First-principles data

r2SCAN predicts that Ba2UN3 (space group Cmme) has a hole mass (along a) of 0.75 m_e and a hole mass (along c) of 0.85 m_e.
r2SCAN predicts that Al2BaBi2O7 (space group R32) has a hole mass (in the ab plane) of 13 m_e and a hole mass (along c) of 7.4 m_e.